Simulation summary

PBEsol gives Zn7Mo [Fm-3m] a unit cell volume (32 atoms) of 449.1 Å³ and a volume per atom of 14.04 Å³.
rev-vdW-DF2 gives TaHf3S2Se4Te2 [P3m1] a volume of the unit cell (Z = 2) of 587.7 Å³.
r2SCAN+rVV10 gives FeCu2I4 [I-42m] a unit cell volume (Z = 2) of 425.6 Å³.
rev-vdW-DF2 predicts that W3Mo3Al2 [R32] has a conventional cell volume (hexagonal axes) of 368.6 Å³, a number of formula units Z of 3 and a volume per atom of 15.36 Å³.